HSE12s predicts that the (010) surface of ZrPd2Si2 (Cmc21) (22.4 Å film) (remark: doubtful: it includes the strain energy of another functional's geometry) has a γ_surf of 1.96 J/m^2.

r²SCAN predicts that the (112) surface of orthorhombic Pd3S (palladium sulfide) (Cmcm) has a γ_surf of 1.02 J/m^2.

BEEF-vdW gives the (110) surface of monoclinic PdAu2Sn4 intermetallic (C2/m) (11.7 Å thick film) (remark: doubtful: it includes the strain energy of another functional's geometry) a γ_surf of 0.69 J/m^2.

r²SCAN gives the (30-31) surface of hexagonal Ti7Ni3 intermetallic (P6_3mc) (spin polarization neglected) a γ_surf of 2.03 J/m^2.

r²SCAN gives the (101) surface of chalcopyrite MgSnAs2 (I-42d) a γ_surf of 0.73 J/m^2.

r²SCAN gives triclinic KY2BiAl2Ti2O12(100) surface (P1) (remark: may be polar) a γ_surf of 0.96 J/m^2.

PBEsol gives tetragonal Ti4CrFeC4H2(111) surface (P4mm) a γ_surf of 1.95 J/m^2.

r²SCAN predicts that tetragonal Ba2Zn3As2O2(105) surface (I4/mmm) (outermost layer half a layer of O, subsurface Zn) has a γ_surf of 0.55 J/m^2.

r²SCAN predicts that the (10-11) surface of 2H-AgGaO2 (P63/mmc) (ending in half a plane of Ga over O) has a γ_surf of 1.28 J/m^2.

r²SCAN gives the (10-10) surface of hexagonal ZrTi3 intermetallic (P6_3/mmc) a γ_surf of 1.98 J/m^2.

r²SCAN predicts that the (001) surface of orthorhombic LiAlTiO4 (lithium aluminum titanium oxide) (Imma) has a γ_surf of 1.29 J/m^2.

LDA predicts that the (112) surface of monoclinic BaCaN4 (barium calcium nitride) (C2/m) has a γ_surf of 0.69 J/m^2.

r²SCAN predicts that the (100) surface of cubic VIrGe (vanadium iridium germanide) (F-43m) (outermost layer half a layer of Ir, subsurface VGe) has a γ_surf of 2.72 J/m^2.

r²SCAN predicts that orthorhombic KAsO3(001) surface (P2_12_12_1) (outermost layer O, subsurface K) has a γ_surf of 0.15 J/m^2.

PET-OMAD-S (machine-learned potential) gives the (110) surface of monoclinic In5Sn6 intermetallic (C2/m) (5.4 Å thick film) a γ_surf of 0.37 J/m^2.

r²SCAN predicts that the (10-10) surface of trigonal Ti6O (titanium oxide) (P-31c) (outermost layer Ti4O, subsurface 4 Ti) has a γ_surf of 2.28 J/m^2.